Compound & Space group & Method & Result \\
\hline
Cu5 La2 Ni12 & R-3m & r2SCAN & saturation magnetization 0.16 T; P(EF) -55 % \\
Fe1 Mg30 O32 Sr1 & P4/mmm & r2SCAN+U & saturation magnetization 0.076 T \\
Ba1 Ca6 Mg2 & C2/m & r2SCAN & saturation magnetization 0.007 T; P(EF) -3 % \\
Cu5 Hf1 Sc4 & P4/mmm & r2SCAN & saturation magnetization 0.024 T; P(EF) 7 % \\
Cr1 Fe1 Mg1 O4 & P4122 & r2SCAN+U & saturation magnetization 0.31 T \\
ZnCr2(SeO3)4 & Pc & r2SCAN+U & saturation magnetization 0.27 T \\
Mn3 Pt1 Ti4 & Pmmm & r2SCAN & saturation magnetization 0.092 T; P(EF) -66 % \\
Co4 Sn1 Zr1 & F-43m & r2SCAN & saturation magnetization 0.84 T; P(EF) -97 % \\
C16H10CuN12 & P-1 & r2SCAN+rVV10 & saturation magnetization 0.029 T \\
Ni4 Pt5 & I4/mmm & r2SCAN & saturation magnetization 0.46 T; P(EF) -40 % \\
Hf2 Mn3 W1 & R-3m & r2SCAN & saturation magnetization 0.46 T; P(EF) 35 % \\
Ni1 O6 Pt1 Y2 & P21/c & r2SCAN+U & saturation magnetization 0.20 T \\
Br8 Ge2 Na1 Pu1 & P-1 & r2SCAN+U & saturation magnetization 0.15 T \\
Th4PaO10 & I4/m & r2SCAN & saturation magnetization 0.054 T \\
Na2NiCl2F2 & C2/m & r2SCAN+U & saturation magnetization 0.20 T \\
Ba6 Bi2 P1 Se1 & P21/c & r2SCAN+rVV10 & saturation magnetization 0.027 T; P(EF) 92 % \\
Cu2 F6 Pt1 & C2/c & r2SCAN+U+rVV10 & saturation magnetization 0.18 T; P(EF) -87 % \\
CuMn5S8 & F-43m & r2SCAN & saturation magnetization 0.46 T; P(EF) 100 % \\
Mn1 P1 Sc1 & P-62m & r2SCAN & saturation magnetization 0.73 T; P(EF) -64 % \\
Co1 Ni8 Rh4 & C2/m & r2SCAN & saturation magnetization 0.93 T; P(EF) -60 % \\
Am1 Ba2 O6 Te1 & R-3 & r2SCAN & saturation magnetization 0.43 T; P(EF) 100 % \\
B6 Cr1 O18 Sc1 Sr6 & R-3 & r2SCAN+U & saturation magnetization 0.092 T \\
MgFeRh4Al2 & P4/mmm & r2SCAN & saturation magnetization 0.48 T; P(EF) -4 % \\
Na2 Ni2 Np1 Te4 & C2/m & r2SCAN+rVV10 & saturation magnetization 0.072 T; P(EF) 74 % \\
Ni4 Rh2 V1 & P1 & r2SCAN & saturation magnetization 0.26 T; P(EF) -42 % \\
Mg1 O8 V3 & Cm & r2SCAN+U & saturation magnetization 0.085 T \\
Au1 La5 Sn3 & P63/mcm & r2SCAN & saturation magnetization 0.077 T; P(EF) 68 % \\
Al3 Sb1 Zr12 & Pmmm & r2SCAN & saturation magnetization 0.084 T; P(EF) 15 % \\
Co1 F6 Fr1 Ni1 & Imma & r2SCAN+U & saturation magnetization 0.17 T \\
Co1 Ni5 Ti6 & C2/m & r2SCAN & saturation magnetization 0.14 T; P(EF) 9 % \\
Ba2 Na1 Ni3 O6 & C2/m & r2SCAN+U & saturation magnetization 0.070 T \\
Ca8 Ga1 Sn2 & C2/m & r2SCAN & saturation magnetization 0.060 T; P(EF) 30 % \\